Simulation summary

At the DFT (r2SCAN) level, Ni2Cu3Al3 (space group P-1) shows an energy of formation of -0.4 eV/atom. At the r2SCAN with spin–orbit coupling level, CsAgMnCl4 (space group P21/m) shows a magnetic anisotropy constant of 0.0077 MJ/m³ and a magnetic anisotropy energy of 0.0094 meV per magnetic atom.